Calculations on NaCrHfTe4 (Cm) with DFT-PBEsol yield a cell volume V (Z = 2) of 414.5 Å³.

With DFT-r2SCAN, we obtain for orthorhombic V₁₂AlSb₃ (Pmmm) a cell volume V of 232.3 Å³ and a number of formula units Z of 1.

Calculations on monoclinic In₂Ga₂As₃Sb (Pm) with SevenNet-0 (machine-learned potential) yield a cell volume V of 224.6 Å³ and a number of formula units Z of 1.

With DFT-HSE06, we obtain for monoclinic ThSn₂O₆ (C2/m) a cell volume V of 258.8 Å³ and a number of formula units Z of 2.

With DFT-HSE06, we obtain for monoclinic In₃Al₃P₅As (Cm) a cell volume V (Z = 2) of 560.4 Å³.

With SevenNet-l3i5 (machine-learned potential), we obtain for Mo4Mn5CrNi2 (C2/m) a cell volume V (24 atoms) of 297.2 Å³ and a volume per atom of 12.38 Å³.

Calculations on triclinic NbSeO₄ (P-1) with r2SCAN+rVV10 yield a cell volume V (Z = 8) of 716.6 Å³.

Calculations on monoclinic Pb₅SnS₆ (P2/m) with MACE-MPA-0 (machine-learned potential) yield a cell volume V of 322.6 Å³ and a number of formula units Z of 1.